Calculated properties

rutile hafnium oxide
functional: PBE0
volume of the conventional unit cell: 75.48 Å³
number of formula units Z: 2

Cs3TiBr6 (C2/c)
functional: r2SCAN+U+rVV10
conventional cell volume (40 atoms): 1624 Å³

Zr3AgN (Cmcm)
functional: r²SCAN
cell volume (Z = 4): 354.6 Å³

trigonal Mo3Nb3C2N4 (P-3m1, No. 164)
functional: r²SCAN
unit-cell volume (12 atoms): 128.4 Å³

orthorhombic iron monoboride (FeB) (Cmcm, No. 63)
functional: r²SCAN
volume of the unit cell: 64.48 Å³
number of formula units Z: 4

tetragonal AgCuAu6Sc4 (I4mm, No. 107)
functional: SevenNet-0 (machine-learned potential)
unit cell volume: 442.2 Å³
number of atoms in the cell: 24

hexagonal SnInAu (P63mc, No. 186)
functional: r2SCAN+rVV10
unit cell volume (Z = 2): 143.2 Å³
volume per atom: 23.86 Å³

tetragonal Al2SeS2 (I41md, No. 109)
functional: r2SCAN+rVV10
cell volume (Z = 4): 480.0 Å³